First-principles data

| formula | symmetry | functional | remark | result |
|---|---|---|---|---|
| ScNb₃Fe₈ | P3m1 | DFT-r2SCAN | - | total magnetic moment 16.24 μB per formula unit |
| Sn2Nb2O5 | Pma2 | r2SCAN+rVV10 | - | magnetic moment 0.00 μB/formula unit |
| cubic chromium mononitride | - | revTPSS | not the ground state | total spin moment per formula unit 2.69 μB |
| Na2CdSn | P63/mmc | r2SCAN+rVV10 | - | magnetic moment per formula unit 0.00 μB |
| CeAu₂Al₂ | P4/nmm | DFT-r2SCAN | - | magnetic moment per formula unit 0.00 μB |
| Sr₂CuFeO₃S | P4/nmm | DFT-r2SCAN | - | net moment per formula unit 0.00 μB |
| Fe₂PtNi | Pmmm | DFT-PBEsol | - | net magnetic moment 6.50 μB per formula unit |
| EuThB₄C₄ | P4/m | DFT-r2SCAN | - | total magnetic moment 0.00 μB per formula unit |
| ScPd2Au | P4/mmm | r2SCAN+rVV10 | - | total magnetization per formula unit 0.00 μB |
| NdCrO₃ (neodymium chromite) | Pm3̄m | DFT-PBEsol | not the ground state | net magnetisation 6.00 μB per formula unit |
| ReCo₂Ge | Fm3̄m | SCAN | another spin order may be lower | total magnetization per formula unit 4.90 μB |
| Ca₂PbTiO₆ | P2₁/c | DFT-r2SCAN | - | magnetic moment 0.00 μB per formula unit |